Calculated properties

We ran DFT-PBEsol on Nb2H (space group C222) and found that its V/N is 12.7 Å3/atom. When VNiPt (space group Pmmm) is calculated with DFT-r2SCAN, the V/N is 12.8 Å3/atom. We ran r²SCAN+rVV10 on LiPdSn2 (space group R3m) and found that its formation energy is -0.42 eV atom⁻¹. We ran PBEsol+DMFT on Pt4Ni5 (100) (space group I4/mmm) (11.7 Å slab) and found that its maximum dynamically screened moment of a d shell in the paramagnetic state is 0.749 μB and its instantaneous d-shell moment (maximum over sites) is 1.069 μB. When Sr2FeSbO6 (space group P2_1/c) (temperature: 300 K) is calculated with r²SCAN+U, the phonon thermal conductivity in the a direction inside one 100 nm grain is 2.6 W/(m·K), the intragranular κ_lat along the b axis (grain size 100 nm) is 2.8 W/(m·K) and the intragranular κ_lat along the c axis (grain size 100 nm) is 2.5 W/(m·K). When electrons in MgCdSn2P4 (space group I-4) is calculated with r²SCAN with spin–orbit coupling, the S (300 K, doping 1e+18 cm⁻³) is -236 μV/K, the S (300 K, doping 1e+19 cm⁻³) is -85 μV/K and the S (300 K, doping 1e+20 cm⁻³) is -50 μV/K. When C9H13ClN2O6 (space group P21) is calculated with r²SCAN+rVV10, the electron band mass is 7.90 m_0. When RuNiCuAl2 (110) (space group I4mm) (6.3 Å slab) is calculated with DFT-PBEsol, the work function φ is 4.80 eV. When Sc2FeSnC (space group P4/mmm) is calculated with DFT-r2SCAN (remark: metallic, and in good metals electrons carry most of the heat), the bulk-to-shear modulus ratio is 1.54, the speed of longitudinal sound waves is 6.11 km/s, the transverse wave speed c_T is 3.60 km/s, the Debye-averaged speed of sound is 3.99 km/s, the characteristic Debye temperature Θ is 467 K and the κ_ph,min is 1.1 W/(m·K). We ran HSE06 with spin–orbit coupling on p-type carriers in K2Mg(H2P2O7)2·2H2O (space group P-1) (remark: The holes are so heavy that they may hop rather than move in bands, which the calculation assumes) and found that its S (600 K, doping 1e+18 cm⁻³) is 803 μV/K, its S (600 K, doping 1e+19 cm⁻³) is 604 μV/K, its S (600 K, doping 1e+20 cm⁻³) is 406 μV/K and its S (600 K, doping 1e+21 cm⁻³) is 203 μV/K. We ran DFT-r2SCAN on double perovskite Sr2NdSbO6 (temperature: 300 K) and found that its percentage ratio of third-order to harmonic forces under classical thermal sampling is 15, its four-phonon share of heat-carrying phonon scattering in per cent is 12 and its wave-like tunneling share of κ_L in percent is 16. When Fe6N (space group P-31m) is calculated with rev-vdW-DF2+SOC, the near-Fermi-level density of states (DOS, window half-width ≈ 0.2 eV) is 1.069 states/eV per atom, the max. atomic spin moment m_s is 1.913 μB and the max. abs. orbital moment on a single atom is 0.046 μB. When IrSbP (space group P21/c) is calculated with r²SCAN with spin–orbit coupling, the energy separation of the spin-split valence bands is 0.00 meV, the valence-band linear Rashba/Dresselhaus spin-splitting coefficient is 0.00 eV Å, the conduction-band spin splitting is 0.00 meV and the spin-splitting parameter α of the conduction band is 0.00 eV Å. We ran r²SCAN+rVV10 shifted to the HSE06 gap on Cs3LaPu2S6 (space group C2/m) and found that its refractive index n for 589 nm light polarised almost normal to the a–b plane is 2.10, its refractive index at 589 nm for light polarized at 7° to a is 2.29 and its index of refraction for b-polarized light (589 nm) is 2.32. When ZrTi2Nb (space group Fm-3m) is calculated with DFT-r2SCAN, the bulk modulus B_0 is 108 GPa. We ran DFT-r2SCAN on Ga7BN8 (space group Cm) (temperature: 600 K) and found that its percentage ratio of third-order to harmonic forces under classical thermal sampling is 18 and its four-phonon share of heat-carrying phonon scattering in per cent is 6. When WMn3B4 (space group Pm) is calculated with DFT-r2SCAN, the rigidity modulus is 188 GPa, the Young's modulus is 453 GPa, the ν is 0.20, the crystallographic density D_x is 8.98 g/cm³, the bulk modulus (K) is 254 GPa and the universal anisotropic index is 0.14. We ran DFT-r2SCAN on ScZrIr6 (space group P4/mmm) and found that its V/N is 15.3 Å3/atom. We ran HISS on CrCu3Te4 (space group P-43m) and found that its V/N is 26.6 Å3/atom. When SnGeSiO6 (space group P312) is calculated with r²SCAN with spin–orbit coupling, the energy separation of the spin-split valence bands is 0.00 meV and the conduction-band spin splitting is 0.00 meV. When TiFePt3 (space group C2/c) is calculated with DFT-r2SCAN, the orbital-resolved DOS at E_F for Ti 3d (eV⁻¹ per Ti atom) is 0.90, the orbital-resolved DOS at E_F for Fe 3d (eV⁻¹ per Fe atom) is 0.86 and the orbital-resolved DOS at E_F for Pt 5d (eV⁻¹ per Pt atom) is 0.34. We ran OFR2 on CdPtSn2O6 (space group Cmmm) (pressure: 1.5 GPa) and found that its V/N is 12.5 Å3/atom. When In-Sn-O glass (cation ratio In:Sn = 92:8) is calculated with r²SCAN+rVV10 (remark: a learned potential made the glass), the mass density ρ_m is 6.91 g/cm³. We ran GW (G₀W₀@HSE06) on Cd3InAlS6 (space group R3m) (on the lattice of Zn3InAlS6) and found that its calculated minimum direct band gap is 1.049 eV.